Computed values

[PBEsol-1/2 on O 2p] Au3O19Ta7 [P63/m, hexagonal], shells: O 2p: minimum direct gap minus fundamental gap (PBEsol-1/2 on O 2p) = 0.19 eV